First-principles data

Calculations on Rb8Sr6Lu6SnTe7O42 (R-3) with r2SCAN, quasi-harmonic to first order, at constant pressure, with the electrons' part, if any yield a heat capacity at constant pressure at room temperature (r2SCAN) of 1428 J/(mol K).
Calculations on LaAlTeO6 (P-6c2) with r2SCAN, quasi-harmonic to first order, at constant pressure, with the electrons' part, if any yield a heat capacity at constant pressure at room temperature (r2SCAN) of 162.0 J/(mol K).
With r2SCAN+rVV10, quasi-harmonic to first order, at constant pressure, with the electrons' part, if any, we obtain for hexagonal NaBC (P6_3/mmc, No. 194) a heat capacity at constant pressure at room temperature (r2SCAN) of 44.4 J/(mol K).
Calculations on Zn3GeP2Se2 (P-4m2) with r2SCAN+rVV10, quasi-harmonic to first order, at constant pressure, with the electrons' part, if any yield a heat capacity at constant pressure at room temperature (r2SCAN) of 183.2 J/(mol K).